Calculated properties

With r2SCAN+U, we obtain for CaFe2O4 (monocalcium ferrite) (space group Pnma) a single-crystal elastic constant C11 of 293 GPa, a single-crystal elastic constant C12 of 93.1 GPa, a single-crystal elastic constant C13 of 120 GPa, a single-crystal elastic constant C22 of 349 GPa, a single-crystal elastic constant C23 of 114 GPa and a single-crystal elastic constant C33 of 317 GPa.
Calculations on Ti2PdPt (space group Cmmm) with r2SCAN yield a single-crystal elastic constant C44 of 97.0 GPa, a single-crystal elastic constant C55 of 38.1 GPa and a single-crystal elastic constant C66 of 95.2 GPa.